Simulation summary

According to r2SCAN + SOC, p-type transport in orthorhombic CsNa2BO3 [Pmmn] has an absolute Seebeck coefficient S(T = 900 K) at doping level N = 1e+18 cm⁻³ of 829 uV/K, an absolute Seebeck coefficient S(T = 900 K) at doping level N = 1e+19 cm⁻³ of 630 uV/K, an absolute Seebeck coefficient S(T = 900 K) at doping level N = 1e+20 cm⁻³ of 432 uV/K and an absolute Seebeck coefficient S(T = 900 K) at doping level N = 1e+21 cm⁻³ of 232 uV/K.
According to HSE06 + SOC, p-type transport in tetragonal CaLa2Te4 [I-42d] has an absolute Seebeck coefficient S(T = 900 K) at doping level N = 1e+18 cm⁻³ of 637 uV/K, an absolute Seebeck coefficient S(T = 900 K) at doping level N = 1e+19 cm⁻³ of 440 uV/K, an absolute Seebeck coefficient S(T = 900 K) at doping level N = 1e+20 cm⁻³ of 252 uV/K and an absolute Seebeck coefficient S(T = 900 K) at doping level N = 1e+21 cm⁻³ of 99 uV/K.
According to r2SCAN + SOC, electrons in Th3N4 [R-3m] has an absolute Seebeck coefficient S(T = 900 K) at doping level N = 1e+18 cm⁻³ of -761 uV/K, an absolute Seebeck coefficient S(T = 900 K) at doping level N = 1e+19 cm⁻³ of -563 uV/K, an absolute Seebeck coefficient S(T = 900 K) at doping level N = 1e+20 cm⁻³ of -365 uV/K and an absolute Seebeck coefficient S(T = 900 K) at doping level N = 1e+21 cm⁻³ of -172 uV/K.
At the r2SCAN + SOC level, n-type carriers in triclinic Cs2Hg3Ge2S8 [P-1] shows an absolute Seebeck coefficient S(T = 900 K) at doping level N = 1e+18 cm⁻³ of -563 uV/K, an absolute Seebeck coefficient S(T = 900 K) at doping level N = 1e+19 cm⁻³ of -368 uV/K, an absolute Seebeck coefficient S(T = 900 K) at doping level N = 1e+20 cm⁻³ of -198 uV/K and an absolute Seebeck coefficient S(T = 900 K) at doping level N = 1e+21 cm⁻³ of -77 uV/K.
According to HSE06 + SOC, holes in Ba2CuScO4 [P4/mmm] has an absolute Seebeck coefficient S(T = 900 K) at doping level N = 1e+18 cm⁻³ of 855 uV/K, an absolute Seebeck coefficient S(T = 900 K) at doping level N = 1e+19 cm⁻³ of 657 uV/K, an absolute Seebeck coefficient S(T = 900 K) at doping level N = 1e+20 cm⁻³ of 459 uV/K and an absolute Seebeck coefficient S(T = 900 K) at doping level N = 1e+21 cm⁻³ of 264 uV/K.
At the HSE06 + SOC level, n-type carriers in rhombohedral MgZrO3 [R-3] shows an absolute Seebeck coefficient S(T = 900 K) at doping level N = 1e+18 cm⁻³ of -848 uV/K, an absolute Seebeck coefficient S(T = 900 K) at doping level N = 1e+19 cm⁻³ of -650 uV/K, an absolute Seebeck coefficient S(T = 900 K) at doping level N = 1e+20 cm⁻³ of -451 uV/K and an absolute Seebeck coefficient S(T = 900 K) at doping level N = 1e+21 cm⁻³ of -250 uV/K.
According to HSE06 + SOC, electrons in delafossite AgScO2 [R-3m] has an absolute Seebeck coefficient S(T = 900 K) at doping level N = 1e+18 cm⁻³ of -621 uV/K, an absolute Seebeck coefficient S(T = 900 K) at doping level N = 1e+19 cm⁻³ of -423 uV/K, an absolute Seebeck coefficient S(T = 900 K) at doping level N = 1e+20 cm⁻³ of -236 uV/K and an absolute Seebeck coefficient S(T = 900 K) at doping level N = 1e+21 cm⁻³ of -122 uV/K.
According to HSE06 + SOC, n-type carriers in tetragonal Zn2TeSe [I-42d] has an absolute Seebeck coefficient S(T = 900 K) at doping level N = 1e+18 cm⁻³ of -378 uV/K, an absolute Seebeck coefficient S(T = 900 K) at doping level N = 1e+19 cm⁻³ of -192 uV/K and an absolute Seebeck coefficient S(T = 900 K) at doping level N = 1e+20 cm⁻³ of -76 uV/K.
At the HSE06 + SOC level, n-type carriers in orthorhombic BaAgAuSe2 [Cmme] shows an absolute Seebeck coefficient S(T = 900 K) at doping level N = 1e+18 cm⁻³ of -660 uV/K, an absolute Seebeck coefficient S(T = 900 K) at doping level N = 1e+19 cm⁻³ of -464 uV/K, an absolute Seebeck coefficient S(T = 900 K) at doping level N = 1e+20 cm⁻³ of -272 uV/K and an absolute Seebeck coefficient S(T = 900 K) at doping level N = 1e+21 cm⁻³ of -114 uV/K.
According to r2SCAN + SOC, p-type transport in monoclinic Na2ZnSiO4 [Pc] (remark: The holes are so heavy that they may hop rather than move in bands, which the calculation assumes) has an absolute Seebeck coefficient S(T = 900 K) at doping level N = 1e+18 cm⁻³ of 861 uV/K, an absolute Seebeck coefficient S(T = 900 K) at doping level N = 1e+19 cm⁻³ of 662 uV/K, an absolute Seebeck coefficient S(T = 900 K) at doping level N = 1e+20 cm⁻³ of 464 uV/K and an absolute Seebeck coefficient S(T = 900 K) at doping level N = 1e+21 cm⁻³ of 266 uV/K.
At the r2SCAN + SOC level, p-type transport in hexagonal NdAgPb [P63mc] (remark: The undoped crystal's own electrons and holes change the coefficient by 10 μV/K or more up to 10²⁰ per cm³ at 300 K, up to 10²⁰ at 600 K and up to 10²⁰ at 900 K, and the second set's often at heavier doping and lower temperature too. Those values, of which some even have their sign reversed, hang on the overlap, and on giving electrons and holes the same relaxation time. r2SCAN can close a real gap. In the DFT code and without spin-orbit coupling, HSE06 gives these bands no gap) shows an absolute Seebeck coefficient S(T = 900 K) at doping level N = 1e+18 cm⁻³ of -33 uV/K, an absolute Seebeck coefficient S(T = 900 K) at doping level N = 1e+19 cm⁻³ of -32 uV/K, an absolute Seebeck coefficient S(T = 900 K) at doping level N = 1e+20 cm⁻³ of -27 uV/K and an absolute Seebeck coefficient S(T = 900 K) at doping level N = 1e+21 cm⁻³ of 37 uV/K.
According to r2SCAN + SOC, p-type transport in rhombohedral Sr3ScIrO6 [R-3c] (remark: The holes are so heavy that they may hop rather than move in bands, which the calculation assumes) has an absolute Seebeck coefficient S(T = 900 K) at doping level N = 1e+18 cm⁻³ of 812 uV/K, an absolute Seebeck coefficient S(T = 900 K) at doping level N = 1e+19 cm⁻³ of 614 uV/K, an absolute Seebeck coefficient S(T = 900 K) at doping level N = 1e+20 cm⁻³ of 415 uV/K and an absolute Seebeck coefficient S(T = 900 K) at doping level N = 1e+21 cm⁻³ of 212 uV/K.
According to HSE06 + SOC, electrons in ZrTe3 [P21/m] has an absolute Seebeck coefficient S(T = 900 K) at doping level N = 1e+18 cm⁻³ of -52 uV/K, an absolute Seebeck coefficient S(T = 900 K) at doping level N = 1e+19 cm⁻³ of -52 uV/K, an absolute Seebeck coefficient S(T = 900 K) at doping level N = 1e+20 cm⁻³ of -50 uV/K and an absolute Seebeck coefficient S(T = 900 K) at doping level N = 1e+21 cm⁻³ of -31 uV/K.
According to HSE06 + SOC, n-type carriers in tetragonal Cd2SeS [P-4m2] has an absolute Seebeck coefficient S(T = 900 K) at doping level N = 1e+18 cm⁻³ of -391 uV/K, an absolute Seebeck coefficient S(T = 900 K) at doping level N = 1e+19 cm⁻³ of -203 uV/K and an absolute Seebeck coefficient S(T = 900 K) at doping level N = 1e+20 cm⁻³ of -71 uV/K.
According to r2SCAN + SOC, p-type transport in hexagonal Sr2CuZn2P3 [P63/mmc] (remark: The undoped crystal's own electrons and holes change the coefficient by 10 μV/K or more up to 10¹⁹ per cm³ at 600 K and up to 10²⁰ at 900 K, and the second set's often at heavier doping and lower temperature too. Those values hang on the gap, and on giving electrons and holes the same relaxation time. r2SCAN usually makes a gap too narrow. HSE06 gives these bands a gap of 0.81 eV) has an absolute Seebeck coefficient S(T = 900 K) at doping level N = 1e+19 cm⁻³ of 108 uV/K, an absolute Seebeck coefficient S(T = 900 K) at doping level N = 1e+20 cm⁻³ of 195 uV/K and an absolute Seebeck coefficient S(T = 900 K) at doping level N = 1e+21 cm⁻³ of 42 uV/K.
At the r2SCAN + SOC level, p-type transport in triclinic AgZn3GaS5 [P1] shows an absolute Seebeck coefficient S(T = 900 K) at doping level N = 1e+18 cm⁻³ of 739 uV/K, an absolute Seebeck coefficient S(T = 900 K) at doping level N = 1e+19 cm⁻³ of 541 uV/K, an absolute Seebeck coefficient S(T = 900 K) at doping level N = 1e+20 cm⁻³ of 344 uV/K and an absolute Seebeck coefficient S(T = 900 K) at doping level N = 1e+21 cm⁻³ of 154 uV/K.
According to HSE06 + SOC, holes in Zn3(AsO4)2 [P21/c] has an absolute Seebeck coefficient S(T = 900 K) at doping level N = 1e+18 cm⁻³ of 770 uV/K, an absolute Seebeck coefficient S(T = 900 K) at doping level N = 1e+19 cm⁻³ of 572 uV/K, an absolute Seebeck coefficient S(T = 900 K) at doping level N = 1e+20 cm⁻³ of 374 uV/K and an absolute Seebeck coefficient S(T = 900 K) at doping level N = 1e+21 cm⁻³ of 184 uV/K.
At the r2SCAN + SOC level, p-type transport in orthorhombic BaBiO2Cl [Cmcm] shows an absolute Seebeck coefficient S(T = 900 K) at doping level N = 1e+18 cm⁻³ of 764 uV/K, an absolute Seebeck coefficient S(T = 900 K) at doping level N = 1e+19 cm⁻³ of 565 uV/K, an absolute Seebeck coefficient S(T = 900 K) at doping level N = 1e+20 cm⁻³ of 367 uV/K and an absolute Seebeck coefficient S(T = 900 K) at doping level N = 1e+21 cm⁻³ of 167 uV/K.
According to HSE06 + SOC, p-type transport in orthorhombic Cd3BeO4 [Pmn21] has an absolute Seebeck coefficient S(T = 900 K) at doping level N = 1e+18 cm⁻³ of 806 uV/K, an absolute Seebeck coefficient S(T = 900 K) at doping level N = 1e+19 cm⁻³ of 608 uV/K, an absolute Seebeck coefficient S(T = 900 K) at doping level N = 1e+20 cm⁻³ of 411 uV/K and an absolute Seebeck coefficient S(T = 900 K) at doping level N = 1e+21 cm⁻³ of 227 uV/K.
According to r2SCAN + SOC, p-type transport in monoclinic CaGe(PO4)2 [C2/c] has an absolute Seebeck coefficient S(T = 900 K) at doping level N = 1e+18 cm⁻³ of 776 uV/K, an absolute Seebeck coefficient S(T = 900 K) at doping level N = 1e+19 cm⁻³ of 578 uV/K, an absolute Seebeck coefficient S(T = 900 K) at doping level N = 1e+20 cm⁻³ of 381 uV/K and an absolute Seebeck coefficient S(T = 900 K) at doping level N = 1e+21 cm⁻³ of 192 uV/K.
According to r2SCAN + SOC, holes in Ca(N3)2 [Fddd] has an absolute Seebeck coefficient S(T = 900 K) at doping level N = 1e+18 cm⁻³ of 880 uV/K, an absolute Seebeck coefficient S(T = 900 K) at doping level N = 1e+19 cm⁻³ of 682 uV/K, an absolute Seebeck coefficient S(T = 900 K) at doping level N = 1e+20 cm⁻³ of 483 uV/K and an absolute Seebeck coefficient S(T = 900 K) at doping level N = 1e+21 cm⁻³ of 284 uV/K.
At the HSE06 + SOC level, n-type carriers in jadeite (NaAlSi2O6) shows an absolute Seebeck coefficient S(T = 900 K) at doping level N = 1e+18 cm⁻³ of -529 uV/K, an absolute Seebeck coefficient S(T = 900 K) at doping level N = 1e+19 cm⁻³ of -333 uV/K and an absolute Seebeck coefficient S(T = 900 K) at doping level N = 1e+20 cm⁻³ of -151 uV/K.
At the HSE06 + SOC level, p-type transport in monoclinic Ti3SnO7 [P21/m] shows an absolute Seebeck coefficient S(T = 900 K) at doping level N = 1e+18 cm⁻³ of 788 uV/K, an absolute Seebeck coefficient S(T = 900 K) at doping level N = 1e+19 cm⁻³ of 590 uV/K, an absolute Seebeck coefficient S(T = 900 K) at doping level N = 1e+20 cm⁻³ of 391 uV/K and an absolute Seebeck coefficient S(T = 900 K) at doping level N = 1e+21 cm⁻³ of 191 uV/K.
According to r2SCAN + SOC, n-type carriers in orthorhombic CsYZnSe3 [Cmcm] has an absolute Seebeck coefficient S(T = 900 K) at doping level N = 1e+18 cm⁻³ of -651 uV/K, an absolute Seebeck coefficient S(T = 900 K) at doping level N = 1e+19 cm⁻³ of -453 uV/K, an absolute Seebeck coefficient S(T = 900 K) at doping level N = 1e+20 cm⁻³ of -259 uV/K and an absolute Seebeck coefficient S(T = 900 K) at doping level N = 1e+21 cm⁻³ of -97 uV/K.
At the HSE06 + SOC level, n-type carriers in orthorhombic YAuTe2 [Amm2] shows an absolute Seebeck coefficient S(T = 900 K) at doping level N = 1e+18 cm⁻³ of -3 uV/K, an absolute Seebeck coefficient S(T = 900 K) at doping level N = 1e+19 cm⁻³ of -3 uV/K, an absolute Seebeck coefficient S(T = 900 K) at doping level N = 1e+20 cm⁻³ of -3 uV/K and an absolute Seebeck coefficient S(T = 900 K) at doping level N = 1e+21 cm⁻³ of -1 uV/K.
According to r2SCAN + SOC, electrons in CsBr3 [Pnma] (remark: The electrons are so heavy that they may hop rather than move in bands, which the calculation assumes) has an absolute Seebeck coefficient S(T = 900 K) at doping level N = 1e+18 cm⁻³ of -807 uV/K, an absolute Seebeck coefficient S(T = 900 K) at doping level N = 1e+19 cm⁻³ of -608 uV/K, an absolute Seebeck coefficient S(T = 900 K) at doping level N = 1e+20 cm⁻³ of -410 uV/K and an absolute Seebeck coefficient S(T = 900 K) at doping level N = 1e+21 cm⁻³ of -207 uV/K.
According to HSE06 + SOC, n-type carriers in trigonal SrTaSbO6 [P-31c] has an absolute Seebeck coefficient S(T = 900 K) at doping level N = 1e+18 cm⁻³ of -668 uV/K, an absolute Seebeck coefficient S(T = 900 K) at doping level N = 1e+19 cm⁻³ of -469 uV/K, an absolute Seebeck coefficient S(T = 900 K) at doping level N = 1e+20 cm⁻³ of -271 uV/K and an absolute Seebeck coefficient S(T = 900 K) at doping level N = 1e+21 cm⁻³ of -82 uV/K.
According to r2SCAN + SOC, n-type carriers in monoclinic Pt2SeS3 [C2/m] (remark: The undoped crystal's own electrons and holes change the coefficient by 10 μV/K or more up to 10¹⁸ per cm³ at 900 K, and the second set's often at heavier doping and lower temperature too. Those values hang on the gap, and on giving electrons and holes the same relaxation time. r2SCAN usually makes a gap too narrow. HSE06 gives these bands a gap of 1.45 eV) has an absolute Seebeck coefficient S(T = 900 K) at doping level N = 1e+18 cm⁻³ of -475 uV/K, an absolute Seebeck coefficient S(T = 900 K) at doping level N = 1e+19 cm⁻³ of -524 uV/K, an absolute Seebeck coefficient S(T = 900 K) at doping level N = 1e+20 cm⁻³ of -335 uV/K and an absolute Seebeck coefficient S(T = 900 K) at doping level N = 1e+21 cm⁻³ of -151 uV/K.
According to HSE06 + SOC, n-type carriers in monoclinic YTa3N6 [P21/m] has an absolute Seebeck coefficient S(T = 900 K) at doping level N = 1e+18 cm⁻³ of -596 uV/K, an absolute Seebeck coefficient S(T = 900 K) at doping level N = 1e+19 cm⁻³ of -400 uV/K, an absolute Seebeck coefficient S(T = 900 K) at doping level N = 1e+20 cm⁻³ of -208 uV/K and an absolute Seebeck coefficient S(T = 900 K) at doping level N = 1e+21 cm⁻³ of -48 uV/K.
According to r2SCAN + SOC, n-type carriers in orthorhombic Cs2ZrO3 [Cmcm] has an absolute Seebeck coefficient S(T = 900 K) at doping level N = 1e+18 cm⁻³ of -667 uV/K, an absolute Seebeck coefficient S(T = 900 K) at doping level N = 1e+19 cm⁻³ of -469 uV/K, an absolute Seebeck coefficient S(T = 900 K) at doping level N = 1e+20 cm⁻³ of -275 uV/K and an absolute Seebeck coefficient S(T = 900 K) at doping level N = 1e+21 cm⁻³ of -105 uV/K.
At the r2SCAN + SOC level, n-type carriers in rhombohedral BiSc3(BO3)4 [R32] shows an absolute Seebeck coefficient S(T = 900 K) at doping level N = 1e+18 cm⁻³ of -774 uV/K, an absolute Seebeck coefficient S(T = 900 K) at doping level N = 1e+19 cm⁻³ of -576 uV/K, an absolute Seebeck coefficient S(T = 900 K) at doping level N = 1e+20 cm⁻³ of -377 uV/K and an absolute Seebeck coefficient S(T = 900 K) at doping level N = 1e+21 cm⁻³ of -179 uV/K.
According to r2SCAN + SOC, n-type carriers in orthorhombic SrSnS3 [Pnma] (remark: The undoped crystal's own electrons and holes change the coefficient by 10 μV/K or more up to 10¹⁸ per cm³ at 900 K, and the second set's often at heavier doping and lower temperature too. Those values hang on the gap, and on giving electrons and holes the same relaxation time. r2SCAN usually makes a gap too narrow. HSE06 gives these bands a gap of 1.61 eV) has an absolute Seebeck coefficient S(T = 900 K) at doping level N = 1e+18 cm⁻³ of -599 uV/K, an absolute Seebeck coefficient S(T = 900 K) at doping level N = 1e+19 cm⁻³ of -465 uV/K, an absolute Seebeck coefficient S(T = 900 K) at doping level N = 1e+20 cm⁻³ of -270 uV/K and an absolute Seebeck coefficient S(T = 900 K) at doping level N = 1e+21 cm⁻³ of -96 uV/K.